{"compound": "NaBa4Al2B8O18Cl3", "space_group": "P4_2nm", "method": "r²SCAN", "electrons per atom (filled shells, O 2p)": 5.0, "band centre from the valence band top (filled shells, O 2p) [eV]": -3.15, "electrons per atom (filled shells, Cl 3p)": 5.8, "band centre from the valence band top (filled shells, Cl 3p) [eV]": -1.29}
{"compound": "K3AuGe4", "space_group": "Pmmn", "system": "negative charge carriers (e⁻)", "method": "HSE06+SOC", "Seebeck coefficient at 300 K (doping 1e+18 per cm³) [μV/K]": -490, "Seebeck coefficient at 300 K (doping 1e+19 per cm³) [μV/K]": -296, "Seebeck coefficient at 300 K (doping 1e+20 per cm³) [μV/K]": -136, "Seebeck coefficient at 300 K (doping 1e+21 per cm³) [μV/K]": -36}
{"compound": "Ca6MgCd3In2", "space_group": "I4mm", "system": "fixed Ca6MgCd3Al2 cell", "method": "GGA-PBEsol", "density of states within about 0.4 eV of the Fermi level [states/eV per atom]": 0.582}
{"compound": "BaNiSn3", "space_group": "I4mm", "method": "r2SCAN+SOC", "volume [Å³/atom]": 25.6}